Computed values

Li3Ca2US6 (space group C2/m, no. 12); DFT-r2SCAN; cell volume (24 atoms) 499.0 Å³; volume per atom 20.79 Å³
Y2NS (space group P6_3/mmc, no. 194); DFT (LDA); cell volume (8 atoms) 135.6 Å³
ScAlN2 (space group Pmn2_1, no. 31); DFT-PBEsol; cell volume 97.71 Å³; number of formula units Z 2
Ca4As2HBr (space group R-3m, no. 166); DFT (LDA); cell volume (hexagonal axes, 24 atoms) 555.8 Å³
Cd5SeTe4 (space group Imm2, no. 44); DFT-PBEsol; cell volume (20 atoms) 658.7 Å³
TiNi6As (space group P4/mmm, no. 123); MACE-MPA-0 (machine-learned potential); cell volume (8 atoms) 93.43 Å³
RbYO2 (space group R-3m, no. 166); r²SCAN+rVV10; cell volume (hexagonal axes, 12 atoms) 202.3 Å³; volume per atom 16.86 Å³
SnSiC2 (space group P3m1, no. 156); PET-MAD-S 1.6+D3(BJ) (machine-learned potential); cell volume 156.5 Å³; number of formula units Z 3